Simulation summary

PET-OMat-S (machine-learned potential) run on FeNiPt (P3m1) finished: unit cell volume = 39.16 Å³, number of atoms in the cell = 3, volume per atom = 13.05 Å³
PET-OMAD-S+D3(BJ) (machine-learned potential) run on AlAs3GaIn (Cm) finished: unit cell volume (12 atoms) = 284.8 Å³
HSE06 run on Sr4N2HI (R-3m) finished: unit cell volume (hexagonal axes, Z = 3) = 559.2 Å³, volume per atom = 23.30 Å³
r2SCAN run on MoN2Ta (Pmma) finished: unit cell volume (8 atoms) = 82.56 Å³, volume per atom = 10.32 Å³